Calculated properties

Compound & Symmetry & Method & Result \\
\hline
CoNi14In7 & C2/m & PBEsol & magnetic moment 0.00 μB per formula unit \\
NbIrGe & Pnma & r²SCAN+rVV10 & magnetic moment 0.00 μB per formula unit \\
NbSbO5 & P21/c & r2SCAN & total magnetic moment 0.00 μB/formula unit \\
Th3B2C3 & P2/m & r²SCAN+rVV10 & total spin moment 0.00 μB/formula unit \\